Simulation summary

## CuCoP₂O₇ in P1, No. 1
r2SCAN+U and HSE06 results
strongest IR peak position: 1072 cm⁻¹
intensity of the strongest IR band: 1585 km/mol
IR intensity summed over all modes: 9098 km/mol
frequency of the highest polar LO mode: 1237 cm⁻¹

## Sr₂Zn₂SnSi in P6̄m2, No. 187
r²SCAN results
reflectance trough wavelength: 430 nm
reflectance at the dip: 36 %

## C11H18O4 in P-1
r2SCAN+rVV10 results
formation energy relative to the convex hull: 125 meV atom⁻¹
cohesive energy: 4.55 eV/atom
theoretical density: 1.35 g/cm^3

## VPt₆Zn in P4/mmm, No. 123
r²SCAN results
N(EF) including spin-orbit coupling: 0.80 per eV per atom
SOC-corrected cohesive energy: 5.10 eV/atom

## PtLiAgSb in F4̄3m, No. 216, cell parameters taken from PtPdAgSb
HSE06 results
density of states within about 0.2 eV of the Fermi energy: 0.241 states/eV per atom
Fermi velocity averaged over the Fermi surface: 10.24 10⁵ m/s

## BaRuZnGa2 in P4/mmm
r²SCAN results
shear modulus μ: 40.4 GPa
elastic modulus (E): 103 GPa
Poisson's ratio ν: 0.28
theoretical density: 6.44 g/cm^3
bulk modulus −V(∂P/∂V): 77.8 GPa
universal elastic anisotropy (AU): 3.8

## CrAg₃Au₁₂ in P4/mmm, No. 123
r²SCAN results
resistivity–mean free path product along the worst axis: 12.2 ×10⁻¹⁶ Ω m²
current spin polarisation P: 0.0 %

## kyanite-type Al2GeO5 in P-1, self-trapped electron
r²SCAN results
trapping energy: 0.25 eV
level depth from the CBM (E_CBM − E): 2.01 eV
structural distortion energy ΔE_dist: 1.76 eV
hopping barrier: 0.25 eV

## ordered Mg₀.₇₅Zn₀.₂₅Se in P4̄3m, No. 215
PET-OMat-S (machine-learned potential) results
longitudinal sound speed in the polycrystalline material: 4.463 km s⁻¹
vt (polycrystal): 2.269 km s⁻¹
elastic-constant Debye temperature TD: 255.1 K

## MnSb₄SeS₆ in C2/m, No. 12
r2SCAN+rVV10 results
CBM effective mass: 0.22 m₀

## FeVF₆ in R3̄, No. 148, temp. 600 K
r2SCAN+U results
a-axis lattice thermal conductivity: 3.4 W/m-K
b-direction phonon thermal conductivity kph: 3.4 W/m-K
lattice thermal conductivity along [001]: 4.7 W/m-K

## CuPO₄ in I4̄, No. 82
r2SCAN + SOC results
spin splitting of the valence band: 0.00 meV
conduction-band spin splitting: 0.00 meV

## Au3NbTe4 in Fmm2
strained cells' levels (r2SCAN, without spin-orbit coupling) results
electron deformation potential: 1.0 eV

## InGa₂Al₃P₆ in R3, No. 146
mBJ results
hole conductivity effective mass (directional harmonic mean): 0.390 m₀

## Sr4ZnCdBi4 in Cm
LDA results
remark: doubtful: the gap is so narrow that the bands may be crossed or inverted
calculated smallest direct gap: 0.039 eV

## Ag₃AlP₂ in Ibam, No. 72
r2SCAN+rVV10 results
volume per atom: 19.6 Å³ per atom